DFT results

[r2SCAN+U] rubidium lanthanum cerium oxide (Rb2LaCeO4) (space group P2/m): V/N = 19 A^3/atom
[MEAM (force field)] MoPt4 intermetallic (space group I4/m): V/N = 15 A^3/atom
[DFT-HSE06] titanium molybdenum silicide (Ti3MoSi2) (space group Fmm2): V/N = 15 A^3/atom
[DFT-r2SCAN] Ti5VRu6 intermetallic (space group Immm): V/N = 14 A^3/atom
[DFT-PBEsol] Cs2Sr2STe2 (space group C2/m): V/N = 45 A^3/atom
[DFT-r2SCAN] K2CuFe2(SH)S3 (space group Aem2): V/N = 20 A^3/atom
[DFT-r2SCAN] ScIn2SiS2 (space group C2/c), at 2 GPa: V/N = 21 A^3/atom
[DFT (LDA)] ScInN2 (space group R-3m), +0.8% biaxial strain in the (0001) plane: V/N = 12 A^3/atom
[HSEsol] Mg2HfAl intermetallic (space group P4/mmm): V/N = 19 A^3/atom
[rev-vdW-DF2] ZnSbAs (space group R3m): V/N = 22 A^3/atom
[DFT-r2SCAN] SrCaIr3Rh intermetallic (space group R-3m): V/N = 18 A^3/atom
[DFT-r2SCAN] Hg7In intermetallic (space group Fm-3m): V/N = 27 A^3/atom